First-principles data

MgPd2Sb2 (space group Pmmn) by r2SCAN -> real part of the dielectric constant at a wavelength of 633 nm -6.3, imaginary part of the dielectric constant at a wavelength of 633 nm 12
LaSc2Se4 (space group Cmcm) by r2SCAN -> real part of the dielectric constant at a wavelength of 633 nm 6.2, imaginary part of the dielectric constant at a wavelength of 633 nm 0.77
LaMnFeC2 (space group I-4m2) by r2SCAN -> real part of the dielectric constant at a wavelength of 633 nm -1.6, imaginary part of the dielectric constant at a wavelength of 633 nm 18
Y2Rh9B6 (space group P6/mmm) by r2SCAN -> real part of the dielectric constant at a wavelength of 633 nm 1.1, imaginary part of the dielectric constant at a wavelength of 633 nm 19
IrZnBi (space group I4/mmm) by r2SCAN -> real part of the dielectric constant at a wavelength of 633 nm -4.7, imaginary part of the dielectric constant at a wavelength of 633 nm 28
Co3TeO8 (space group R-3m) by r²SCAN+U+rVV10 -> real part of the dielectric constant at a wavelength of 633 nm 6.0, imaginary part of the dielectric constant at a wavelength of 633 nm 0.64
MgTa2Ni9 (space group P4/mmm) by r2SCAN -> real part of the dielectric constant at a wavelength of 633 nm 5.8, imaginary part of the dielectric constant at a wavelength of 633 nm 39
NbCd3 (space group Pm-3m) by r2SCAN -> real part of the dielectric constant at a wavelength of 633 nm 8.2, imaginary part of the dielectric constant at a wavelength of 633 nm 12
BaCu12Si6 (space group R-3m) by r2SCAN -> real part of the dielectric constant at a wavelength of 633 nm -0.48, imaginary part of the dielectric constant at a wavelength of 633 nm 18
Ca3Au4In2Ga2 (space group P-3m1) by r2SCAN -> real part of the dielectric constant at a wavelength of 633 nm -2.1, imaginary part of the dielectric constant at a wavelength of 633 nm 18
InNb6S8 (space group P-3) by r2SCAN -> real part of the dielectric constant at a wavelength of 633 nm 12, imaginary part of the dielectric constant at a wavelength of 633 nm 13
Pt6AlGe (space group P4/mmm) by r2SCAN -> real part of the dielectric constant at a wavelength of 633 nm 12, imaginary part of the dielectric constant at a wavelength of 633 nm 41
RhAu8 (space group I4/mmm) by r2SCAN -> real part of the dielectric constant at a wavelength of 633 nm -12, imaginary part of the dielectric constant at a wavelength of 633 nm 15
Li2CdGe (space group Fm-3m) by r2SCAN -> real part of the dielectric constant at a wavelength of 633 nm 24, imaginary part of the dielectric constant at a wavelength of 633 nm 43
LaPt2GeSi (space group P4/nmm) by r2SCAN -> real part of the dielectric constant at a wavelength of 633 nm -3.7, imaginary part of the dielectric constant at a wavelength of 633 nm 12
Sr2Ca2Ni3C5 (space group C2/m) by r2SCAN -> real part of the dielectric constant at a wavelength of 633 nm 4.3, imaginary part of the dielectric constant at a wavelength of 633 nm 8.5
Mg2IrGe (space group P63/mmc) by r2SCAN -> real part of the dielectric constant at a wavelength of 633 nm 1.5, imaginary part of the dielectric constant at a wavelength of 633 nm 14
CaZnPb (space group P63mc) by r2SCAN -> real part of the dielectric constant at a wavelength of 633 nm 32, imaginary part of the dielectric constant at a wavelength of 633 nm 42
LaZn11Ge (space group C2/m) by r2SCAN -> real part of the dielectric constant at a wavelength of 633 nm -20, imaginary part of the dielectric constant at a wavelength of 633 nm 39
La4AuSeS2 (space group P2/m) by r²SCAN+rVV10 -> real part of the dielectric constant at a wavelength of 633 nm -3.7, imaginary part of the dielectric constant at a wavelength of 633 nm 4.8
NiRuSi (space group Pnma) by r2SCAN -> real part of the dielectric constant at a wavelength of 633 nm 6.4, imaginary part of the dielectric constant at a wavelength of 633 nm 19
Ba3Pd4Bi2As2 (space group P-3m1) by r²SCAN+rVV10 -> real part of the dielectric constant at a wavelength of 633 nm 1.6, imaginary part of the dielectric constant at a wavelength of 633 nm 9.6
La3Pt8Ga (space group R3m) by r2SCAN -> real part of the dielectric constant at a wavelength of 633 nm 7.7, imaginary part of the dielectric constant at a wavelength of 633 nm 23
pyrite-type nickel diarsenide (space group Pa-3) by r2SCAN -> real part of the dielectric constant at a wavelength of 633 nm 14, imaginary part of the dielectric constant at a wavelength of 633 nm 38